Calculated properties

Measurements on GeTe (R3m) find a density of 6.19 g/cm³ (298 K) and a cohesive energy of 589 kJ/mol, or 3.05 eV per atom (heats of formation).
Task: estimate the r2SCAN+rVV10 result for alpha-GeTe.
Answer: density 6.12 g/cc, ΔE vs. competing phases 24 meV atom⁻¹ and energy of cohesion 3.33 eV/atom

Q: What does DFT-r2SCAN give for hexagonal InPd<sub>2</sub>Y in #194?
A: The density is 8.56 g/cc, the ΔE vs. competing phases is -20 meV atom⁻¹, the energy of cohesion is 4.56 eV/atom and the N(E<sub>F</sub>) is 0.58 per eV per atom.

As measured, PbAl2O4 (P21) has a density of 5640 kg/m³.
Q: What does DFT-r2SCAN give for PbAl2O4 in Ama2?
A: The density is 5.47 g/cc, the ΔE vs. competing phases is 17 meV atom⁻¹ and the energy of cohesion is 5.75 eV/atom.

Q: What does DFT-r2SCAN give for Bi2Pt3Se6 in P3m1?
A: The density is 8.78 g/cc, the ΔE vs. competing phases is 61 meV atom⁻¹ and the energy of cohesion is 3.71 eV/atom.

Q: What does r2SCAN+rVV10 give for VMnNi2Sb2 in P-4m2?
A: The density is 7.72 g/cc, the ΔE vs. competing phases is 7 meV atom⁻¹, the energy of cohesion is 4.29 eV/atom and the N(E<sub>F</sub>) is 0.61 per eV per atom.

Task: estimate the DFT-r2SCAN result for orthorhombic Be<sub>2</sub>LiBS<sub>4</sub> in #31.
Answer: density 2.32 g/cc, ΔE vs. competing phases 23 meV atom⁻¹ and energy of cohesion 4.45 eV/atom

Q: What does r2SCAN+rVV10 give for tetragonal BiMnK in #129?
A: The density is 5.48 g/cc, the ΔE vs. competing phases is -77 meV atom⁻¹ and the energy of cohesion is 2.71 eV/atom.

Task: estimate the DFT-r2SCAN result for hexagonal ReMo<sub>4</sub>C<sub>5</sub> in #187.
Answer: density 10.20 g/cc, ΔE vs. competing phases 16 meV atom⁻¹, energy of cohesion 6.94 eV/atom and N(E<sub>F</sub>) 0.18 per eV per atom

Task: estimate the DFT-PBEsol result for tetragonal ZnMgO<sub>2</sub> in #123.
Answer: density 5.283 g/cc, avg. NN distance r<sub>NN</sub> 2.119 angstrom, mean nearest-neighbour (NN) distance of magnesium for a coordination number of 6 2.122 angstrom and mean nearest-neighbour (NN) distance of zinc for a coordination number of 6 2.122 angstrom

As measured, WO2Cl2 (orthorhombic) has a density of 4.67 g/cm³ (298 K).
Task: estimate the r2SCAN+D4 result for WO2Cl2 in Pmc21.
Answer: density 4.01 g/cc

Task: estimate the DFT-r2SCAN result for tetragonal Al<sub>2</sub>Pt<sub>2</sub>Rh in #123.
Answer: density 12.92 g/cc, energy of cohesion 5.78 eV/atom and N(E<sub>F</sub>) 0.247 per eV per atom

Task: estimate the DFT-PBE result for EuPt3In2 in P6/mmm.
Answer: density 12.66 g/cc, ΔE vs. competing phases 78 meV atom⁻¹, energy of cohesion 4.51 eV/atom and N(E<sub>F</sub>) 0.47 per eV per atom

Task: estimate the DFT-r2SCAN result for CuIrNb2O8 in Imm2.
Answer: density 7.08 g/cc, ΔE vs. competing phases 87 meV atom⁻¹, energy of cohesion 5.85 eV/atom and N(E<sub>F</sub>) 0.23 per eV per atom

In the lab, ThSe2 (Pnma) shows a density of 8.5 g/cm³.
Q: What does rev-vdW-DF2 give for orthorhombic ThSe<sub>2</sub> in #62?
A: The density is 8.50 g/cc and the ΔE vs. competing phases is -70 meV atom⁻¹.

Q: What does DFT-PBE give for tetragonal AlCsI<sub>4</sub> in #88?
A: The density is 3.44 g/cc, the ΔE vs. competing phases is 28 meV atom⁻¹ and the energy of cohesion is 2.59 eV/atom.

Task: estimate the DFT-r2SCAN result for monoclinic Ti<sub>4</sub>Nd<sub>2</sub>O<sub>11</sub> in #15.
Answer: density 5.22 g/cc and ΔE vs. competing phases -7 meV atom⁻¹

Q: What does DFT-r2SCAN give for Y2Ge2O7 in C2/m?
A: The density is 4.66 g/cc, the ΔE vs. competing phases is 23 meV atom⁻¹ and the energy of cohesion is 6.09 eV/atom.

Task: estimate the r2SCAN+U result for monoclinic AlMnKO<sub>4</sub> in #10.
Answer: density 3.49 g/cc

Task: estimate the r2SCAN+U result for rhombohedral Co<sub>2</sub>Cs<sub>2</sub>O<sub>5</sub> in #155.
Answer: density 3.85 g/cc and ΔE vs. competing phases 87 meV atom⁻¹

Q: What does r2SCAN+rVV10 give for tetragonal Ag<sub>5</sub>RbSe<sub>3</sub> in #125?
A: The density is 7.15 g/cc, the ΔE vs. competing phases is 0 meV atom⁻¹, the energy of cohesion is 3.14 eV/atom and the N(E<sub>F</sub>) is 0.06 per eV per atom.

Q: What does DFT-r2SCAN give for tetragonal U<sub>2</sub>B<sub>2</sub>C in #139?
A: The density is 11.96 g/cc, the energy of cohesion is 6.19 eV/atom and the N(E<sub>F</sub>) is 1.101 per eV per atom.

Task: estimate the PBE0 result for monoclinic AgLu<sub>17</sub>Sr<sub>6</sub>O<sub>32</sub> in #6.
Answer: density 8.86 g/cc

Task: estimate the r2SCAN+rVV10 result for RbCu3As3 in Pm-3n.
Answer: density 5.62 g/cc, ΔE vs. competing phases 159 meV atom⁻¹, energy of cohesion 3.28 eV/atom and N(E<sub>F</sub>) 0.55 per eV per atom

Q: What does r2SCAN+U give for LuFe2HfO6 in P21/m?
A: The density is 8.83 g/cc and the ΔE vs. competing phases is 62 meV atom⁻¹.